Simulation summary

[DFT-LDA] NaBa3Ti5Ta3O21 (Cmc21, orthorhombic): cell volume V = 1630 Å³, number of atoms in the cell = 132